Simulation summary

ZnS0.0625Se0.9375/Zn0.4375Cd0.5625S on GaAs(001) | HSE06+SOC | electron barrier from the first layer into the second: -0.457 eV | hole barrier from the first layer into the second: 0.627 eV | calculated first layer's gap: 2.340 eV | calculated second layer's gap: 2.510 eV
zircon-type YAsO4 (I41/amd), F on O's site | hybrid DFT (HSE06) | transition level above valence band (+1/-1): 3.67 eV | transition level below conduction band (+1/-1): 2.44 eV
La2Ir3Sb4 (Pnma) | DFT (r2SCAN) | mean Bader basin volume (La): 21.9 Å³ | mean Bader basin volume (Ir): 23.8 Å³ | mean Bader basin volume (Sb): 23.5 Å³
La3Bi5O12 (I-43m), (211) surface, ending in 2 La over Bi2O4, from the bulk band edges | DFT (r2SCAN) | surface electron affinity: 2.14 eV
Mg12Ag6Al (R-3) | DFT (r2SCAN) | resistivity times mean free path along worst axis: 14.7 ×10⁻¹⁶ Ω m²
YbPdAs (P-62m), 2 GPa | DFT (PBEsol) (remark: doubtful: the pseudopotential, basis or grid may have caused an error) | volume: 17.9 Å³ per atom
Ag8CuNi (Cmmm), +3% biaxial strain in the (001) plane, other dimensions held | EAM (force field) | lowest optical phonon at the zone centre (negative if imaginary): 48.50 cm⁻¹
YUPu2N4 (P2/m) | DFT (r2SCAN) | calculated band gap with spin-orbit coupling: 0.00 eV
Y2C3N6 (C2/m), (001) in-plane biaxial strain of -1.2% | DFT (r2SCAN) (remark: doubtful) | hole mass (harmonic mean over directions): 1.563 m_e
InSbO3 (Pna21) | DFT (r2SCAN) | density: 6.83 g/cm³ | energy above competing phases: 99 meV/atom | cohesive energy: 4.22 eV/atom
Na2PbO2 (Pbcn) | DFT (r2SCAN) | field gradient Vzz (Pb): -42.8 ×10²¹ V/m² | field gradient's asymmetry (Pb): 0.34
TiVMn2S8 (P-1), P-1 ordering, 33% unlike pairs | MACE-MPA-0 (machine-learned potential) (remark: doubtful: it includes the strain energy of another functional's geometry) | energy relative to the P-1 order with 67% unlike pairs: -10.55 meV/atom